Calculated properties

According to r²SCAN, GeSi₆₄ in P4̄3m has a Ge root mean square displacement (1D RMSD) at 298 K of 0.158 Å and a Si root mean square displacement (1D RMSD) at 298 K of 0.080 Å.

According to r²SCAN, Nb₂Mo₃ in R3̄m has a calculated energy band gap of 0.00 eV.

At the r2SCAN+rVV10 level, C8H16Ba2O14 in P-1 shows a shear modulus μ of 13.2 GPa, an E of 35.1 GPa, a Poisson's ratio σ of 0.33, a ρ of 2.63 g/cm^3, a bulk modulus of elasticity of 29.8 GPa and a universal anisotropy index (5G_V/G_R + K_V/K_R − 6) of 2.6.

According to r2SCAN, from the Fermi surface, Sc₄SbS₃ in P6₃/mmc has a mean plasma frequency of 3.43 eV.

At the r²SCAN level, Cu₂ZrSeS₂ in C2/m shows an elastic modulus c11 of 110 GPa, an elastic modulus c12 of 40.1 GPa, an elastic modulus c13 of 38.6 GPa, an elastic modulus c22 of 122 GPa, an elastic modulus c23 of 36.1 GPa and an elastic modulus c33 of 61.5 GPa.

At the r²SCAN level, a nitrogen dopant on an oxygen site paired with an oxygen vacancy in alpha-quartz GeO₂ in P3₁21 (remark: N_O–v_O(+1) has rearranged away from the named sites; N_O–v_O(0) has rearranged away from the named sites) shows a (+/0) defect level above the top of the valence band of 2.44 eV.

According to HSE06+D3, ordered Sr₀.₅Ca₀.₅In₂SbAs in P2₁/m has a calculated energy band gap of 0.46 eV.

At the r2SCAN+rVV10 level, Bi₂SbTe₃ in P3̄m1 shows a calculated band gap including spin-orbit coupling of 0.00 eV.